Zn2Ge3O8 (space group C2/m, #12), 600 K
functional: r²SCAN
phonon frequency below which 50% of the heat is carried: 69 cm⁻¹
phonon frequency below which 90% of the heat is carried: 253 cm⁻¹